## Cr₂B₃ (Cmcm, orthorhombic)
DFT-LDA results
volume of the unit cell: 149.4 Å³
number of formula units Z: 4

## ZrSi₂O₆ (C222, orthorhombic)
CHGNet 0.3.0 (machine-learned potential) results
volume of the unit cell: 316.5 Å³
number of formula units Z: 2
volume per atom: 17.59 Å³

## CsSrCl3 (Cmcm)
r2SCAN+rVV10 results
volume of the unit cell: 663.8 Å³
number of formula units Z: 4
volume per atom: 33.19 Å³

## InGa3As4 (P-43m)
DFT-LDA results
volume of the unit cell: 186.9 Å³
number of atoms in the cell: 8

## beta-mercury sulfide (F-43m, cubic)
r2SCAN meta-GGA results
volume of the unit cell: 208.3 Å³
number of atoms in the cell: 8

## NbAu₄ (R-3m, rhombohedral)
HSE06 hybrid DFT results
volume of the unit cell (hexagonal axes): 263.1 Å³
number of formula units Z: 3
volume per atom: 17.54 Å³

## CaSn₂S₃ (I4/mmm, tetragonal)
r2SCAN meta-GGA results
volume of the unit cell: 290.5 Å³
number of atoms in the cell: 12

## WSTe (F-43m, cubic)
PET-OMAD-S (machine-learned potential) results
volume of the unit cell (Z = 16): 1046 Å³
volume per atom: 21.80 Å³

## Be₂ZrF₈ (I4/m, tetragonal)
r2SCAN0 results
volume of the unit cell: 283.8 Å³
number of formula units Z: 2
volume per atom: 12.90 Å³

## lead scandium tantalate (Pb₂ScTaO₆) (P4/mmm, tetragonal)
r2SCAN meta-GGA results
volume of the unit cell (10 atoms): 134.9 Å³
volume per atom: 13.49 Å³

## RbLiTiF₆ (P2₁/c, monoclinic)
r2SCAN meta-GGA results
volume of the unit cell (36 atoms): 509.0 Å³
volume per atom: 14.14 Å³

## La2HfO5 (Pnma)
r2SCAN meta-GGA results
volume of the unit cell: 524.5 Å³
number of atoms in the cell: 32